DFT results

S$_{3}$Se$_{3}$Sn$_{4}$Zn$_{2}$ (C2/m)
functional: r2SCAN
⟨d⟩ from the Sn site to its 6 NNs: 2.946 Å